We ran r2SCAN meta-GGA on tetragonal NiCo2Fe (I-4m2, tetragonal) and found that its interband contribution to ε2 at 0.5 eV is 42, its interband contribution to ε2 at 0.75 eV is 28, its interband contribution to ε2 at 1 eV is 25, its interband contribution to ε2 at 1.25 eV is 24, its interband contribution to ε2 at 1.5 eV is 25 and its interband contribution to ε2 at 2 eV is 25.
When monoclinic V2MgO6 (C2/m, monoclinic) (under biaxial strain of +0.8% in the (001) plane) is calculated with HSE06 hybrid DFT (remark: doubtful: this method may have relaxed the cell to another structure than the given one), the calculated Eg is 4.2 eV.